DFT results

BiPd3O6 (space group Cmmm) was studied in r2SCAN+rVV10, where its density equals 8.45 g/cm³, its energy above competing phases equals 40 meV/atom, its cohesive energy equals 4.06 eV/atom and its states at Fermi level equals 0.24 per eV per atom. Within r²SCAN, orthorhombic CdMn2SnS4 (space group Cmmm, #65) is found to have a density of 4.85 g/cm³, an energy above competing phases of 155 meV/atom and a cohesive energy of 3.56 eV/atom. Within r2SCAN+D4, monoclinic chlorothiodithiazyl chloride (space group P21, #4) is found to have a density of 2.18 g/cm³. Within r²SCAN, TiFeRuGe (space group F-43m) is found to have a density of 8.94 g/cm³ and a cohesive energy of 5.37 eV/atom. Within r²SCAN, monoclinic Sr2Bi2O3Se2 (space group C2, #5) is found to have a density of 6.59 g/cm³, an energy above competing phases of 39 meV/atom and a cohesive energy of 4.21 eV/atom. HgZn3O4 (space group C2) was studied in r2SCAN+rVV10, where its density equals 7.27 g/cm³, its energy above competing phases equals 39 meV/atom and its cohesive energy equals 3.47 eV/atom. Within r²SCAN, hexagonal LuPtSn (space group P-62m, #189) is found to have a density of 13.01 g/cm³, a cohesive energy of 5.55 eV/atom and a states at Fermi level of 0.29 per eV per atom. Within r²SCAN, monoclinic Ir3Al2Si4 (space group C2/m, #12) is found to have a density of 9.15 g/cm³, a cohesive energy of 5.89 eV/atom and a states at Fermi level of 0.28 per eV per atom. antiperovskite Y3SnC was studied in r2SCAN+rVV10, where its density equals 5.71 g/cm³, its energy above competing phases equals -38 meV/atom, its cohesive energy equals 5.65 eV/atom and its states at Fermi level equals 0.43 per eV per atom. tetragonal Au2Tl2Br (space group I4/mmm, #139) was studied in r2SCAN+rVV10, where its density equals 11.05 g/cm³, its energy above competing phases equals 99 meV/atom, its cohesive energy equals 3.06 eV/atom and its states at Fermi level equals 0.13 per eV per atom. Within PBE, cubic Mn5Co7Si4 (space group P-43m, #215) is found to have a density of 7.45 g/cm³, an energy above competing phases of 7 meV/atom, a cohesive energy of 4.96 eV/atom and a states at Fermi level of 0.50 per eV per atom. Within r2SCAN+rVV10, tetragonal Rb2SrH2F2 (space group I4/mmm, #139) is found to have a density of 3.08 g/cm³, an energy above competing phases of 58 meV/atom and a cohesive energy of 3.37 eV/atom. orthorhombic MgFeCrO4 (space group Imma, #74) was studied in r2SCAN+U, where its density equals 4.51 g/cm³. Within r2SCAN+U+rVV10, CsWCl4 (space group P4/mmm) is found to have a density of 3.97 g/cm³. tetragonal PdTlPb6 (space group I4/m, #87) was studied in r²SCAN, where its density equals 11.10 g/cm³, its cohesive energy equals 2.95 eV/atom and its states at Fermi level equals 0.47 per eV per atom. Ag3SbTe3 (space group R3c) was studied in r2SCAN+rVV10, where its density equals 6.89 g/cm³ and its cohesive energy equals 2.88 eV/atom. Within r²SCAN, YRuSi (space group P4/nmm) (no spin) is found to have a density of 6.30 g/cm³, a cohesive energy of 5.91 eV/atom and a states at Fermi level of 0.58 per eV per atom. BeAuF3 (space group I212121) was studied in r²SCAN, where its density equals 6.56 g/cm³ and its cohesive energy equals 4.29 eV/atom. Within r²SCAN, orthorhombic CsScSnSe3 (space group Cmcm, #63) is found to have a density of 4.24 g/cm³, an energy above competing phases of 64 meV/atom and a cohesive energy of 3.93 eV/atom. K2Zn3GaAs4 (space group C222) was studied in r²SCAN, where its density equals 4.54 g/cm³, its energy above competing phases equals 32 meV/atom, its cohesive energy equals 2.51 eV/atom and its states at Fermi level equals 0.24 per eV per atom. WS2 (space group P31m) was studied in r2SCAN+rVV10, where its density equals 7.41 g/cm³, its energy above competing phases equals 208 meV/atom and its cohesive energy equals 5.56 eV/atom. In the lab, WS2 (P63/mmc) shows a density of 7.6 g/cm³ and a cohesive energy of 5.71 eV per atom (heats of formation). cubic ordered Cu2Sn0.5Si0.5O4 (space group F-43m, #216) was studied in PBE, where its density equals 5.783 g/cm³, its mean distance to the nearest neighbour equals 1.903 Å, its lattice constant a equals 8.469 Å and its mean distance from the Cu site to its 6 nearest neighbours equals 2.119 Å. Within r²SCAN, hexagonal RbErZnO3 (space group P63/mmc, #194) is found to have a density of 6.10 g/cm³ and an energy above competing phases of 92 meV/atom. Within r2SCAN+U+rVV10, KCr2F6 (space group I-4m2) is found to have a density of 3.37 g/cm³ and an energy above competing phases of 25 meV/atom.